Computed values

At the HSE06 hybrid DFT level, CuSnON [Pmc21] shows a volume of the unit cell of 132.4 Å³ and a number of atoms in the cell of 8.

According to r2SCAN+U, CaLaFeMoO6 [P21] has a unit-cell volume of 244.0 Å³ and a number of atoms in the cell of 20.

According to r2SCAN meta-GGA, YTiPt [P4/nmm] has a unit cell volume (Z = 2) of 129.2 Å³ and a volume per atom of 21.54 Å³.

At the r2SCAN meta-GGA level, rocksalt ytterbium monoxide shows a cell volume V (8 atoms) of 108.6 Å³.

At the r2SCAN+U level, Cu$_{2}$Co$_{3}$O$_{5}$ [P$\bar{3}$m1] shows a unit cell volume of 102.8 Å³, a number of atoms in the cell of 10 and a volume per atom of 10.28 Å³.

According to r2SCAN+rVV10, Sr$_{2}$AuSb [Fm$\bar{3}$m] has a unit-cell volume (Z = 4) of 480.8 Å³.

At the r2SCAN+D3(BJ) level, RbTe [Pbam] shows a cell volume V of 310.2 Å³, a number of atoms in the cell of 8 and a volume per atom of 38.77 Å³.

At the r2SCAN meta-GGA level, half-Heusler YAuSn [F-43m] shows a unit cell volume (Z = 4) of 300.5 Å³ and a volume per atom of 25.04 Å³.

According to GFN1-xTB (tight binding), Ga3AlN4 [Pm] has a cell volume of 102.4 Å³ and a number of formula units Z of 1.

At the r2SCAN+D3(BJ)-ATM level, Nb$_{3}$Mo$_{3}$C$_{2}$N$_{4}$ [P$\bar{3}$m1] shows a volume of the unit cell of 127.6 Å³, a number of atoms in the cell of 12 and a volume per atom of 10.63 Å³.

According to r2SCAN meta-GGA, La$_{2}$PdAl$_{4}$Ge$_{2}$ [I4/mmm] has a unit cell volume (Z = 2) of 377.8 Å³.

According to MEAM (force field), Pt$_{2}$Al$_{3}$ [P$\bar{3}$m1] has a unit cell volume (Z = 1) of 81.16 Å³.

According to BLYP, LaAuAl$_{3}$ [I4mm] has a unit cell volume (10 atoms) of 223.5 Å³.

At the DFT (PBEsol) level, LaDyCu2Si2 [P-3m1] shows a volume of the conventional unit cell (6 atoms) of 115.7 Å³.

At the r2SCAN-L level, Co2AlSi2 [P-3m1] shows a volume of the unit cell (Z = 1) of 60.59 Å³ and a volume per atom of 12.12 Å³.

According to PET-OMAD-S (machine-learned potential), Ti$_{5}$Al$_{2}$ [C2/m] has a unit cell volume of 227.0 Å³ and a number of formula units Z of 2.